DFT results

DFT (r2SCAN) run on PuMgTlO₆ (P4₂nm) finished: ΔE to next VB (same spin) = 0.00 eV
DFT (r2SCAN) run on PuRhInO₆ (P3̄1c) finished: ΔE to next VB (same spin) = 0.38 eV
r2SCAN+U run on CeO₂H₂Cl (P2₁/m) finished: ΔE to next VB (same spin) = 0.00 eV, energy distance to the opposite-spin VBM = 2.48 eV
r2SCAN+rVV10 run on MnSb₄Se₇ (C2/m) finished: ΔE to next VB (same spin) = 0.10 eV
r2SCAN+U run on MnPb₅Sb₂O₁₁ (Cmcm) finished: ΔE to next VB (same spin) = 0.33 eV
r2SCAN+rVV10 run on AcCeRb₂S₄ (P2/m) finished: ΔE to next VB (same spin) = 1.94 eV, energy distance to the opposite-spin VBM = 1.97 eV
DFT (r2SCAN) run on Gd3AlVS7 (P63) finished: ΔE to next VB (same spin) = 0.26 eV
r2SCAN+rVV10 run on CoHoCsSe₃ (Cmcm) finished: ΔE to next VB (same spin) = 0.12 eV